DFT-HSE06 run on CaO6SnTi2 (space group Amm2) finished: cell volume = 258.0 Å³, number of atoms in the cell = 20, volume per atom = 12.90 Å³
PET-MAD-S 1.6 (machine-learned potential) run on Al5As3GaP2Sb (space group Cm) finished: cell volume V = 554.3 Å³, number of atoms in the cell = 24
DFT-PBE run on AlGaIn2S6 (space group R3) finished: volume of the unit cell (hexagonal axes) = 612.6 Å³, number of formula units Z = 3, volume per atom = 20.42 Å³
DFT-r2SCAN run on Be2S4Si (space group Pmn21) finished: unit cell volume (Z = 2) = 242.1 Å³
DFT-PBEsol run on Al2GaP3 (space group P3m1) finished: unit cell volume = 122.1 Å³, number of atoms in the cell = 6, volume per atom = 20.35 Å³
DFT-PBEsol run on rubidium lithium molybdate (space group P31c) finished: cell volume V = 250.7 Å³, number of formula units Z = 2
r2SCAN+SOC run on CSi6Sn (space group Pm) finished: unit cell volume = 148.8 Å³, number of formula units Z = 1
revTPSS run on ScZrRuZn (space group F-43m) finished: volume of the unit cell (Z = 4) = 275.6 Å³, volume per atom = 17.22 Å³
PET-OMAD-S (machine-learned potential) run on CuPSn (space group P-62m) finished: cell volume = 154.9 Å³, number of formula units Z = 3, volume per atom = 17.21 Å³
DFT-PBEsol run on Hg3S2Se2Te2Zn3 (space group Cm) finished: volume of the conventional unit cell (24 atoms) = 627.0 Å³
DFT-PBEsol run on HfN2Ti (space group C2/m) finished: unit-cell volume = 249.9 Å³, number of formula units Z = 6
SevenNet-0 (machine-learned potential) run on BiO6Pb2Sc (space group Fm-3m) finished: cell volume V (40 atoms) = 585.7 Å³
DFT (LDA) run on fluorite-type tin dioxide finished: cell volume = 128.5 Å³, number of atoms in the cell = 12
optB88-vdW run on olivine S4Tm2Zn finished: unit cell volume = 650.2 Å³, number of formula units Z = 4, volume per atom = 23.22 Å³
DFT (LDA) run on Li2PdAl (space group F-43m) finished: conventional cell volume = 213.4 Å³, number of atoms in the cell = 16, volume per atom = 13.33 Å³
r2SCAN+rVV10 run on GeScTe3 (space group R-3) finished: unit-cell volume (hexagonal axes, 30 atoms) = 934.5 Å³, volume per atom = 31.15 Å³
SevenNet-0+D3(BJ) (machine-learned potential) run on BiO8SbV2 (space group P2) finished: unit cell volume = 185.1 Å³, number of atoms in the cell = 12
r2SCAN+rVV10 run on AsOYZn (space group P4/nmm) finished: volume of the conventional unit cell (8 atoms) = 135.8 Å³, volume per atom = 16.97 Å³
DFT-r2SCAN run on WC-type niobium nitride (space group P-6m2) finished: unit cell volume (2 atoms) = 21.72 Å³
PET-OMAD-S (machine-learned potential) run on AuMo (space group Pmmn) finished: volume of the conventional unit cell = 64.67 Å³, number of atoms in the cell = 4
OFR2 run on AsAu3CsRb2Sb (space group R3m) finished: unit cell volume (hexagonal axes) = 760.5 Å³, number of atoms in the cell = 24
DFT (LDA) run on MoS8W3 (space group Pmm2) finished: unit cell volume = 203.5 Å³, number of atoms in the cell = 12
DFT-r2SCAN run on O7V3Zn (space group Pnma) finished: unit-cell volume (44 atoms) = 534.6 Å³, volume per atom = 12.15 Å³
r2SCAN+rVV10 run on CaSiN2 (space group I-42d) finished: cell volume V (16 atoms) = 190.1 Å³
r2SCAN+U run on CaO3V (space group P21/c) finished: unit-cell volume = 215.2 Å³, number of formula units Z = 4, volume per atom = 10.76 Å³
PET-OMat-S (machine-learned potential) run on Co2NiRu (space group P4/mmm) finished: volume of the conventional unit cell (Z = 1) = 46.87 Å³
DFT-PBEsol run on AlLa3S (space group Pm-3m) finished: volume of the conventional unit cell (Z = 1) = 158.3 Å³
DFT-PBE run on Heusler MnRu2Si (space group Fm-3m) finished: volume of the unit cell (16 atoms) = 205.8 Å³
DFT-PBEsol run on HgS2Zn (space group P3m1) finished: conventional cell volume = 88.80 Å³, number of formula units Z = 1, volume per atom = 22.20 Å³
MACE-MPA-0 (machine-learned potential) run on C3Ca3Se (space group P-6m2) finished: unit cell volume (Z = 1) = 133.6 Å³
r2SCAN+D3(BJ) run on GaSSeTl (space group P3m1) finished: unit cell volume (Z = 1) = 102.8 Å³, volume per atom = 25.69 Å³
DFT-PBEsol run on Cu2P2Th (space group P-3m1) finished: volume of the conventional unit cell = 87.42 Å³, number of atoms in the cell = 5, volume per atom = 17.48 Å³